{"formula": "AsHfSbTi", "sg": "P6_3mc, hexagonal", "xc": "OFR2", "conventional cell volume [Å³]": 165.0, "number of atoms in the cell": 8}
{"formula": "GeSn", "sg": "R3m, rhombohedral", "xc": "GFN1-xTB (tight binding)", "volume of the conventional unit cell (hexagonal axes) [Å³]": 855.2, "number of atoms in the cell": 30, "volume per atom [Å³]": 28.51}
{"formula": "Zr3RhIrAuZn3", "sg": "P-6", "xc": "r2SCAN meta-GGA", "conventional cell volume (9 atoms) [Å³]": 155.2}
{"formula": "D03 AlFe3", "xc": "PET-OMat-S (machine-learned potential)", "conventional cell volume [Å³]": 187.9, "number of formula units Z": 4}